First-principles data

Cu2TlAlSeS3 (space group P1) by r²SCAN -> volume of the unit cell (8 atoms) 168.2 Å³